Simulation summary

CrMnP2 (P21/m); DFT-r2SCAN; DOS at EF: 0.43 per eV per atom
Sc2RuAl (P4/mmm); DFT-r2SCAN; DOS at EF: 0.38 per eV per atom
La2Mg4CoCu (Amm2); DFT-r2SCAN; DOS at EF: 0.52 per eV per atom
dinickel boride (Ni2B) (Fddd); DFT-r2SCAN; DOS at EF: 0.62 per eV per atom
Y8AsTe4Se3 (R-3m); r2SCAN+rVV10; DOS at EF: 0.36 per eV per atom
Ti3Ta2Ge3 (P63/mcm); DFT-r2SCAN; DOS at EF: 0.65 per eV per atom
CaScIrO6 (P-31c); DFT-r2SCAN; DOS at EF: 0.45 per eV per atom
BaCo4Sn6 (I-42m); DFT-r2SCAN; DOS at EF: 0.29 per eV per atom
zirconium tritelluride (ZrTe3) (P21/m); r2SCAN+rVV10; DOS at EF: 0.30 per eV per atom
Sc2CS (P63/mmc); DFT-r2SCAN; DOS at EF: 0.015 per eV per atom
Ta6Mo5Pt (Immm); DFT-r2SCAN; DOS at EF: 0.45 per eV per atom
La6P5Te (C2/m); r2SCAN+rVV10; DOS at EF: 0.21 per eV per atom
Mn2Ni4GaAl (P4/mmm); DFT-r2SCAN; DOS at EF: 0.38 per eV per atom
RbV3Cl12 (P-3); r2SCAN+U+rVV10; DOS at EF: 0.68 per eV per atom
V2MoCo (P4/mmm); DFT-r2SCAN; DOS at EF: 0.66 per eV per atom
Sc8CSe3S3 (R-3m); DFT-r2SCAN; DOS at EF: 0.53 per eV per atom
Zr4InC2P (P-6m2); DFT-r2SCAN; DOS at EF: 0.38 per eV per atom
Ba4AgIn (C2/c); DFT-r2SCAN; DOS at EF: 0.86 per eV per atom
Ag4Sb3Te8 (C2/m); r2SCAN+rVV10; DOS at EF: 0.40 per eV per atom
BaSrSb4 (Pm); r2SCAN+rVV10; DOS at EF: 0.060 per eV per atom
CrP2O7 (C2); r2SCAN+U; DOS at EF: 0.068 per eV per atom
TbMnSi (P4/nmm); DFT-r2SCAN; DOS at EF: 0.41 per eV per atom
CeYS2F2 (P4mm); DFT-r2SCAN; DOS at EF: 0.015 per eV per atom
LaRh2B2 (Fddd); DFT-r2SCAN; DOS at EF: 0.38 per eV per atom
BaPd4SnP2 (P4/mmm); DFT-r2SCAN; DOS at EF: 0.59 per eV per atom
Y2Ag3 (I4/mmm); DFT-r2SCAN; DOS at EF: 0.63 per eV per atom
ScAgAu2Al2 (P-3m1); DFT-r2SCAN; DOS at EF: 0.43 per eV per atom
Y4SnAsTe2 (P2/m); r2SCAN+rVV10; DOS at EF: 0.26 per eV per atom
NiRh2Ir (I4/mmm); DFT-r2SCAN; DOS at EF: 1.03 per eV per atom
Sr6Bi2AsSe (P21/c); r2SCAN+rVV10; DOS at EF: 0.26 per eV per atom
Ca3Ag2In (Cmmm); DFT-r2SCAN; DOS at EF: 0.49 per eV per atom
Y2Pt2Si (C2/c); DFT-r2SCAN; DOS at EF: 0.53 per eV per atom